Simulation summary

barium aluminum silicide BaAl2Si2 (I4/mmm, No. 139) by r²SCAN => phonon cutoff energy 49 meV
titanium telluride TiTe4 (P4/mcc, No. 124) by r²SCAN => phonon cutoff energy 31 meV
B19 IrMo (Pmma, No. 51) by r²SCAN => phonon cutoff energy 33 meV
Sc-Hf-Al compound Sc2HfAl9 (P4/mmm, No. 123) by PBEsol with spin–orbit coupling => phonon cutoff energy 43 meV
strontium ruthenium germanide SrRu2Ge2 (I4/mmm, No. 139) by r²SCAN => phonon cutoff energy 35 meV
V-W-Mo compound VWMo (I4mm, No. 107) by PBEsol with spin–orbit coupling => phonon cutoff energy 39 meV
MgCu2-type W2Zr by PBEsol with spin–orbit coupling => phonon cutoff energy 33 meV
iridium dioxide (P4_2/mnm, No. 136) by r²SCAN => phonon cutoff energy 96 meV
niobium vanadium carbide NbV2C (Cmcm, No. 63) by r²SCAN => phonon cutoff energy 72 meV
Dy-Ni-Al compound Dy3Ni6Al2 (Im-3m, No. 229) by r²SCAN => phonon cutoff energy 43 meV
Ta2Se (P4/nmm) by r²SCAN => phonon cutoff energy 26 meV